LaAgSb (space group No. 187)
functional: PBEsol
volume of the conventional unit cell (3 atoms): 78.25 Å³

MoVTe4 (space group No. 187)
functional: r²SCAN+rVV10
cell volume: 155.5 Å³
number of formula units Z: 1
volume per atom: 25.91 Å³

Sc3MgGa2 (space group No. 123)
functional: PBEsol
cell volume (6 atoms): 116.6 Å³

SrMgP2Se6 (space group P-31c)
functional: HSEsol
volume of the conventional unit cell (Z = 2): 533.8 Å³
volume per atom: 26.69 Å³

Sc2ZrAs2S2 (space group Pmmm)
functional: PBE
volume of the unit cell (7 atoms): 150.2 Å³

TiNbS4 (space group P63/mmc)
functional: r²SCAN+rVV10
cell volume V (Z = 2): 232.0 Å³

BaTm2NiO5 (space group No. 71)
functional: PBE
conventional cell volume: 241.9 Å³
number of atoms in the cell: 18
volume per atom: 13.44 Å³

AlB3P4 (space group No. 215)
functional: PBEsol
volume of the unit cell: 109.3 Å³
number of formula units Z: 1
volume per atom: 13.67 Å³

AgLi2LaBi2 (space group No. 164)
functional: vdW-DF-C09
cell volume V (Z = 1): 140.6 Å³

Pr4C2Br5 (space group No. 12)
functional: r²SCAN+rVV10
conventional cell volume: 599.7 Å³
number of atoms in the cell: 22

AgMgInSe3 (space group Cm)
functional: PBEsol
cell volume V (12 atoms): 323.3 Å³
volume per atom: 26.94 Å³

Ti5IrZn2 (space group I4/mmm)
functional: r²SCAN
conventional cell volume: 248.0 Å³
number of formula units Z: 2

Tl2Te (space group No. 15)
functional: AM05
unit cell volume (Z = 44): 4394 Å³

SiC (space group No. 194)
functional: PBE+D3
unit-cell volume (4 atoms): 33.50 Å³
volume per atom: 8.374 Å³

ScMnPb (space group P-62m)
functional: PET-OMat-S (machine-learned potential)
conventional cell volume (9 atoms): 190.9 Å³

HfZrN2O (space group No. 107)
functional: r²SCAN
cell volume: 175.4 Å³
number of formula units Z: 2

CoAgInSb (space group No. 31)
functional: PBE
unit cell volume (8 atoms): 162.9 Å³

TaNbTiSi6 (space group No. 3)
functional: r²SCAN+SOC
unit cell volume (9 atoms): 128.8 Å³

Ca4MgTe5 (space group No. 71)
functional: PBEsol
unit cell volume: 603.8 Å³
number of formula units Z: 2

Cd3ZnS2Te2 (space group No. 35)
functional: r²SCAN
unit cell volume (16 atoms): 453.8 Å³

1T-SnS2
functional: rVV10
conventional cell volume (3 atoms): 70.75 Å³

Ba2MnAlN3 (space group No. 186)
functional: r²SCAN
unit-cell volume (14 atoms): 284.5 Å³

InBNAs (space group R3m)
functional: PBEsol
unit cell volume (hexagonal axes, 12 atoms): 177.3 Å³

Rb2AgInBr5Cl (space group No. 107)
functional: revPBE+D3(BJ)
cell volume: 649.1 Å³
number of formula units Z: 2